Simulation summary

PBEsol rigid separation predicts that WC on 2 nm HfO2 and 0.4 nm SiO2, cap plane with 1 Sc, oxygen plane with 3 N has a separation work of 7.66 J/m2.
DFT (PBE) predicts that NiSi$_{2}$ on silicon in the type B orientation, platinum first, with aluminum making up 1/3 of atomic plane 1 and 3 × 10²⁰ dopants per cm³ has a separation work of 1.93 J/m2.
VASP (PBEsol) gives Cu Σ5(210) with S a separation work of 2.29 J/m2, a GB segregation energy of -1.26 eV per solute, a segregation energy of the least strongly bound solute atom of -1.26 eV and an excess volume per GB area ΔV/A of 0.744 Å.
Our DFT code (PBE) gives B-type CoSi$_{2}$/Si (1/3 B in plane 0, doping 2 × 10²⁰ cm⁻³) a separation work of 2.88 J/m2, a penetration of E$_{F}$ into the bands of the slab of 0.00 eV, a common logarithm of the n-contact specific contact resistance of -8.55 Ω cm² and a log₁₀ ρ$_{c}$,p of -8.91 Ω cm².